As4 Li2 Na3 Nb1 Ni1 Sr1 (Pm, monoclinic) by r2SCAN+rVV10 -> formation energy from the elements -0.66 eV/atom
Ag2 Ba1 Mn1 O6 (P2₁, monoclinic) by DFT (r2SCAN) -> atomic volume 15.0 A^3/atom
Ti₂GaC (0001)/MgSb₂O₆ (101) interface by r2SCAN+rVV10 (remark: this method failed a lab check: work of separation) -> ideal work of separation (W_sep) 5.19 J/m2
Ga1 Sn1 (C2/m, monoclinic) by WC -> DOS within ~0.2 eV of EF 0.465 states/eV per atom